CsBaCr3F12 (C2/c, No. 15) / r2SCAN+U / mean Bader atomic volume of cesium 38.8 Å³ / mean Bader atomic volume of barium 24.3 Å³ / mean Bader atomic volume of chromium 7.4 Å³ / mean Bader atomic volume of fluorine 14.7 Å³
Sr3Y2O6 (I4/mmm, No. 139) / r2SCAN / mean Bader atomic volume of strontium 18.4 Å³ / mean Bader atomic volume of yttrium 13.2 Å³ / mean Bader atomic volume of oxygen 17.7 Å³